DFT results

According to r2SCAN+SOC, positive charge carriers (holes) in Na(H₃PO₄)(HSO₄) in P2₁ (remark: The holes are so heavy that they may hop rather than move in bands, which the calculation assumes) has a 600 K Seebeck coefficient when doped to 1e+18 carriers per cubic centimeter of 840 μV/K, a 600 K Seebeck coefficient when doped to 1e+19 carriers per cubic centimeter of 642 μV/K, a 600 K Seebeck coefficient when doped to 1e+20 carriers per cubic centimeter of 443 μV/K and a 600 K Seebeck coefficient when doped to 1e+21 carriers per cubic centimeter of 243 μV/K.